- AlSbO4 (space group No. 30): hybrid DFT (HSE06) calculated band gap 3.97 eV
- CaNbWO6 (space group Pc): hybrid DFT (HSE06) calculated band gap 0.93 eV